DFT results

1. bismuth oxytelluride (Bi2O2Te) [No. 139]: r2SCAN vibrational entropy (50 K) 36.5 J/(mol K), vibrational entropy (100 K) 81.0 J/(mol K), vibrational entropy (200 K) 144.0 J/(mol K), vibrational entropy (298 K) 188.0 J/(mol K), vibrational entropy (600 K) 271.0 J/(mol K), vibrational entropy (1000 K) 333.5 J/(mol K)
2. Ti4PSe5 [No. 12]: r2SCAN energy above hull 50 meV/atom, cohesive energy 4.76 eV/atom, states at Fermi level 0.46 per eV per atom, unenhanced Sommerfeld coefficient 10.8 mJ/(mol K²), density 5.15 g/cm³
3. Ni7Ga [Fm-3m]: r2SCAN energy above hull 17 meV/atom, cohesive energy 4.55 eV/atom, states at Fermi level 1.05 per eV per atom, unenhanced Sommerfeld coefficient 19.84 mJ/(mol K²), density 9.23 g/cm³
4. Nb3Co intermetallic [No. 123], on the lattice of Nb3Ru: PBEsol+DMFT electronic heat capacity coefficient γ 22.644 mJ/(mol K²)